Computed values

According to PBEsol, ordered RbIn2I0.5Cl0.5Br2 in #65 has a volume of the conventional unit cell of 885.2 Å³, a number of atoms in the cell of 24 and a volume per atom of 36.88 Å³. According to HSE06, SmMoN3 in R3c has a volume of the conventional unit cell (hexagonal axes) of 373.2 Å³ and a number of formula units Z of 6. At the r2SCAN level, CoGaAl2O6 in #7 shows a cell volume of 175.6 Å³ and a number of formula units Z of 2. At the PBEsol level, BaZn2As2 in P-3m1 shows a unit cell volume (Z = 1) of 117.0 Å³. According to r2SCAN, Ti6MnSe2 in #189 has a volume of the unit cell (9 atoms) of 141.3 Å³. According to LDA, Nb2FePtSn2 in #122 has a cell volume V of 438.5 Å³ and a number of formula units Z of 4. At the PET-OMat-S (machine-learned potential) level, Ga3AlBAs5 in #160 shows a unit cell volume (hexagonal axes) of 653.0 Å³ and a number of formula units Z of 3. According to r2SCAN, Ti2B in R3m has a unit cell volume (hexagonal axes, Z = 6) of 238.6 Å³. According to PET-MAD-S 1.6 (machine-learned potential), SnPb4Se5S in C2/m has a unit cell volume (22 atoms) of 639.7 Å³. At the rev-vdW-DF2 level, orthorhombic PdS2 shows a unit cell volume of 227.4 Å³, a number of atoms in the cell of 12 and a volume per atom of 18.95 Å³. According to LDA, ZnO in #194 has a cell volume V (Z = 2) of 51.02 Å³. According to vdW-DF-C09, KYNb2O6 in I-42m has a conventional cell volume (20 atoms) of 248.6 Å³. At the HISS level, TaNbP2O10 in #38 shows a cell volume V of 371.1 Å³ and a number of formula units Z of 2. At the PBEsol level, Y2PtAl in #123 shows a cell volume V (Z = 1) of 86.40 Å³. According to r2SCAN+U, V2SiO4 in #62 has a unit cell volume of 309.7 Å³ and a number of formula units Z of 4. At the BEEF-vdW level, LuCuGe in #186 shows a volume of the conventional unit cell (6 atoms) of 109.9 Å³. According to r2SCAN, Rb2TlRuF6 in Fm-3m has a volume of the conventional unit cell (Z = 4) of 765.7 Å³. At the r2SCAN+rVV10 level, ZnGa2TeSe3 in #1 shows a unit cell volume of 177.4 Å³ and a number of formula units Z of 1. At the PET-OMat-S (machine-learned potential) level, NbCo3Zn2 in #123 shows a cell volume V (Z = 1) of 76.88 Å³. According to r2SCAN, Tl2CuScBr6 in #225 has a cell volume of 1171 Å³ and a number of formula units Z of 4. At the r2SCAN level, KNaGdNbO5 in P4/nmm shows a volume of the unit cell (18 atoms) of 262.8 Å³. According to r2SCAN+rVV10, NiSc7Br12 in #148 has a unit cell volume (hexagonal axes, 60 atoms) of 1552 Å³. At the r2SCAN+U level, Nb7V8O28(PO4) in P1 shows a unit-cell volume (Z = 1) of 518.9 Å³ and a volume per atom of 10.81 Å³. At the PET-OMAD-S+D3(BJ) (machine-learned potential) level, ZnSiN2 in #156 shows a cell volume V (4 atoms) of 41.02 Å³.